Computed values

C14 TiCr2, -1% equibiaxial strain in (0001) by PBEsol+DMFT -> Sommerfeld coefficient 5.043 mJ/(mol K²)
monoclinic Sc3AsSe in P21/m, No. 11 by DFT (r2SCAN) -> E above hull 76 meV/atom, E_coh per atom 4.83 eV per atom, DOS(E_F) 0.52 per eV per atom, unrenormalized Sommerfeld coefficient γ_0 6.15 mJ/(mol K²), crystallographic density D_x 4.40 g cm⁻³